DFT results

ZnS (P3m1, no. 156), -1% biaxial strain in the (10-10) plane by r2SCAN meta-GGA -> lattice constant c 30.80 Å, density ρ 4.189 g/cm³, average nearest-neighbor distance ⟨d_NN⟩ 2.320 Å, shortest S–neighbor distance in the first coordination shell 2.318 Å, longest S bond length in the first coordination shell 2.332 Å, ε_zz (z normal to the (10-10) plane) 0.802 % [experiment: unstrained ZnS (wurtzite, P63mc): density = 4.1 g/cm³ (synthetic)]